First-principles data

r²SCAN run on InIrO₄ [P2₁/c], temperature: 300 K finished: κ_lat (a axis) = 15 W/(m K), b-axis lattice thermal conductivity = 15 W/(m K), κph ∥ c = 18 W/(m K)
r²SCAN run on Cu3Cr8SnS16 [R3m], at 600 K (remark: metallic, and in good metals electrons carry most of the heat; the lattice part leaves out scattering by electrons, so may be too high) finished: phonon thermal conductivity (κph) = 5.5 W/(m K), phonon thermal conductivity of the isotopically pure crystal = 5.5 W/(m K), lattice thermal conductivity of a polycrystal with 100 nm grains = 3.3 W/(m K), phonon thermal diffusivity = 2.4 mm²/s, constant-volume volumetric heat capacity ρc_v = 2.26 MJ/(m³ K), anharmonic phonon line width in % of frequency (heat-capacity-weighted average) = 2.0